| Formula | Symmetry | Functional | Nearest-neighbour bond length d(Tl–O) [Å] | Nearest-neighbour bond length d(Tl–Se) [Å] |
|---|---|---|---|---|
| Tl$_{6}$OSe$_{2}$ | C2/m | r2SCAN+rVV10 | 2.44 | 2.97 |